First-principles data

- La<sub>2</sub>Fe<sub>3</sub>CoAs<sub>2</sub>N<sub>2</sub> in No. 8: MACE-MPA-0 (machine-learned potential) Hill shear modulus 52.83 GPa, Hill-averaged Young's modulus 133.2 GPa, max. Γ phonon freq. (computed cell) 528.6 1/cm, ΔH<sub>mix</sub> relative to LaCo<sub>2</sub>AsN (Cmcm) and LaFe<sub>2</sub>AsN (Cmcm) -2.488 meV/atom, ν<sub>VRH</sub> 0.261, polycrystalline P-wave velocity 4.544 km/s
- In<sub>5</sub>P<sub>4</sub>Sb in No. 82: PET-OMat-S (machine-learned potential) Hill shear modulus 28.28 GPa, Hill-averaged Young's modulus 71.75 GPa, c<sub>11</sub> 83.48 GPa, c<sub>12</sub> 32.21 GPa, c<sub>13</sub> 39.25 GPa, c<sub>33</sub> 76.81 GPa
- Cs6AgAu3I2 in I4mm: MACE-MPA-0+D3(BJ) (machine-learned potential) Hill shear modulus 7.49 GPa, Hill-averaged Young's modulus 18.90 GPa, max. Γ phonon freq. (computed cell) 78.46 1/cm, ΔH<sub>mix</sub> relative to Cs<sub>3</sub>Au<sub>2</sub>I (P4/mmm) and Cs<sub>3</sub>Ag<sub>2</sub>I (P4/mmm) 0.732 meV/atom, ν<sub>VRH</sub> 0.261, polycrystalline P-wave velocity 1.985 km/s
- Mn<sub>5</sub>Al<sub>6</sub> in No. 71: MACE-MPA-0 (machine-learned potential) Hill shear modulus 52.59 GPa, Hill-averaged Young's modulus 134.7 GPa, ν<sub>VRH</sub> 0.281, polycrystalline P-wave velocity 6.059 km/s, v<sub>t</sub> (polycrystal) 3.344 km/s, θ<sub>D</sub>^el 460.2 K
- WMoSi<sub>2</sub> in No. 187: PET-OMAD-S (machine-learned potential) Hill shear modulus 69.52 GPa, Hill-averaged Young's modulus 187.7 GPa, c<sub>11</sub> 224.5 GPa, c<sub>12</sub> 165.1 GPa, c<sub>13</sub> 219.7 GPa, c<sub>33</sub> 378.9 GPa
- Hf2ZrTiSi4 in Pm: SevenNet-0 (machine-learned potential) Hill shear modulus 61.69 GPa, Hill-averaged Young's modulus 162.3 GPa, ν<sub>VRH</sub> 0.315, polycrystalline P-wave velocity 5.523 km/s, v<sub>t</sub> (polycrystal) 2.868 km/s, θ<sub>D</sub>^el 372.8 K
- Ca<sub>2</sub>AuP in No. 225: PET-MAD-S 1.6 (machine-learned potential) Hill shear modulus 30.62 GPa, Hill-averaged Young's modulus 77.15 GPa, c<sub>11</sub> 120.5 GPa, c<sub>12</sub> 20.05 GPa, c<sub>44</sub> 21.73 GPa, ν<sub>VRH</sub> 0.260
- ZnBr2 in P-3m1: rev-vdW-DF2 Hill shear modulus 11.18 GPa, Hill-averaged Young's modulus 28.98 GPa, c<sub>11</sub> 63.77 GPa, c<sub>12</sub> 27.49 GPa, c<sub>13</sub> 8.55 GPa
- La4Ni6Au2SiGe7 in I-42m: SevenNet-0 (machine-learned potential) Hill shear modulus 28.85 GPa, Hill-averaged Young's modulus 79.59 GPa, c<sub>11</sub> 133.0 GPa, c<sub>12</sub> 87.51 GPa, c<sub>13</sub> 99.26 GPa, c<sub>33</sub> 162.4 GPa
- Fe<sub>3</sub>CoMnNi in No. 99: PET-OMat-S (machine-learned potential) Hill shear modulus 52.80 GPa, Hill-averaged Young's modulus 144.2 GPa, c<sub>11</sub> 205.7 GPa, c<sub>12</sub> 176.6 GPa, c<sub>13</sub> 164.7 GPa, c<sub>33</sub> 196.0 GPa
- MgYPd2 in P4/mmm: PET-OMat-S (machine-learned potential) Hill shear modulus 28.62 GPa, Hill-averaged Young's modulus 77.17 GPa, c<sub>11</sub> 106.9 GPa, c<sub>12</sub> 71.11 GPa, c<sub>13</sub> 71.83 GPa, c<sub>33</sub> 119.7 GPa